DFT results

With r²SCAN+U, we obtain for triclinic Na4NiTeO6 (space group No. 2) an other spins edge below the valence band top of 0.49 eV and an other spins edge above the conduction band bottom of 0.07 eV.

With r2SCAN, we obtain for Ca2LaIrO6 (space group P21/c) a magnetic moment of 0.20 μB/atom.

With derived from HSE06, and from the study of doping limits (r²SCAN+rVV10, against HSE06's band edges), we obtain for trigonal Li2SrSe2 (space group No. 164) a span between the two doping limits of 3.43 eV.

Calculations on monoclinic WRh2Pd4 (space group No. 12) with r2SCAN yield a states at Fermi level with spin-orbit coupling of 0.69 per eV per atom.

With r2SCAN, we obtain for tetragonal Mg4NiCu (space group No. 124) a width of hyperbolic range of 0.00 eV and a mean interband ε2 from 800 to 2500 nm of 40.

Calculations on a vacancy on the Ga sublattice (V_{Ga}) in monoclinic ordered AgGaTe0.5S1.5 (space group No. 5) (in the growth that favours it most) with r²SCAN with HSE06 band edges yield a formation energy with Fermi level at valence band top (charge +1) of 1.92 eV, a formation energy with Fermi level at valence band top (charge 0) of 2.51 eV, a formation energy with Fermi level at valence band top (charge -1) of 3.24 eV, a formation energy with Fermi level at valence band top (charge -2) of 4.39 eV and a formation energy with Fermi level at valence band top (charge -3) of 5.97 eV.

Calculations on Ca2MgMoN4 (space group Pmn21) with r2SCAN yield a quadrupole coupling size (Mg) of 2.80 MHz, a highest NQR line (Mg) of 0.754 MHz, a field gradient Vzz (Mo) of 7.89 ×10²¹ V/m², a field gradient's asymmetry (Mo) of 0.56, a quadrupole coupling size (Mo) of 4.20 MHz and a highest NQR line (Mo) of 1.19 MHz.

Calculations on monoclinic Sr6Ag3N (space group No. 14) with r2SCAN yield a states at the Fermi level per eV per atom of its element (Sr 4d) of 0.48, a states at the Fermi level per eV per atom of its element (Ag 4d) of 0.014 and a states at the Fermi level per eV per atom of its element (N 2p) of 0.15.

With PBEsol, we obtain for γ-MgH2 (+1.6% uniaxial strain along [010], other dimensions held) an electron effective mass of 0.51 m_e.

With r2SCAN, we obtain for MnFe3B4 (space group Pmm2) a reflectance (450 nm) of 47 %, a reflectance (550 nm) of 51 %, a reflectance (633 nm) of 52 % and a reflectance (650 nm) of 52 %.

With r²SCAN+rVV10, we obtain for orthorhombic Rb2ZnBr4 (space group No. 62) a field gradient Vzz (Zn) of 0.76 ×10²¹ V/m², a field gradient's asymmetry (Zn) of 0.84, a quadrupole coupling size (Zn) of 2.25 MHz and a highest NQR line (Zn) of 0.612 MHz.

With PBEsol+SOC, we obtain for rhombohedral AuCrS2 (space group No. 166) (-2% biaxial strain in the (10-10) plane) a magnetic moment of 0.00 μB/atom.

With r²SCAN+rVV10, we obtain for monoclinic LiGaBr4 (space group No. 14) a distance to the next valence band of 0.00 eV.

Calculations on electrons in NaAlP2S6 (space group Fdd2) with HSE06 + SOC yield a highest power factor over relaxation time (300 K) of 7.0 ×10¹⁰ W/(m K² s), a highest power factor over relaxation time (600 K) of 17 ×10¹⁰ W/(m K² s) and a highest power factor over relaxation time (900 K) of 24 ×10¹⁰ W/(m K² s).

Calculations on triclinic HgAsAlSeTe3 (space group No. 1) with HSEsol (remark: doubtful) yield an electron effective mass of 0.52 m_e.

With r²SCAN+rVV10, we obtain for orthorhombic ordered CrTeBr0.5I0.5 (space group No. 25) (spins ferromagnetic) a volume of 28.3 Å³/atom.

Calculations on monoclinic SmSnF7 (space group No. 14) (at 600 K) with r2SCAN yield a lattice thermal conductivity of 1.3 W/(m K), an isotopically pure lattice thermal conductivity of 1.3 W/(m K), a lattice thermal conductivity in 100 nm grains of 1.2 W/(m K), a lattice thermal diffusivity of 0.52 mm²/s, an isochoric heat capacity of 2.60 MJ/(m³ K) and a heat capacity weighted anharmonic linewidth percent of frequency of 7.5.

With r²SCAN+rVV10 and r²SCAN, we obtain for trigonal GeAsTe3 (space group No. 162) a mean longitudinal polar phonon of 15 meV.

With r2SCAN, we obtain for rhombohedral SrRhZnGa (space group No. 160) a permittivity at 633 nm (ε1) of -4.3 and a permittivity at 633 nm (ε2) of 7.8.

Calculations on hexagonal Zr6CoAs2 (space group No. 189) with r2SCAN yield a shear modulus of 71.1 GPa, a Young's modulus of 181 GPa, a Poisson ratio of 0.27, a density of 7.21 g/cm³, a hydrostatic bulk modulus of 131 GPa and a universal anisotropy index of 0.13.

Calculations on the (001) surface of Mn2FeRh4Sn (space group Pmmn) with r2SCAN yield a surface energy of 1.56 J/m2.

Calculations on trigonal AcPtPuO6 (space group No. 163) with r2SCAN yield a cohesive energy of 5.72 eV/atom, a density of 9.09 g/cm³ and a formation energy with spin-orbit coupling of -2.494 eV/atom.

Calculations on tetragonal ordered Sn0.125Ge0.75Si0.125 (space group No. 82) with HSE06 yield a volume of 23.9 Å³/atom.

With r2SCAN, we obtain for tetragonal ScIn(PO4)2 (space group No. 119) (at 600 K) a lattice thermal conductivity of 4.9 W/(m K), an isotopically pure lattice thermal conductivity of 4.9 W/(m K), a lattice thermal conductivity in 100 nm grains of 4.1 W/(m K), a lattice thermal diffusivity of 1.5 mm²/s, an isochoric heat capacity of 3.34 MJ/(m³ K) and a heat capacity weighted anharmonic linewidth percent of frequency of 3.0.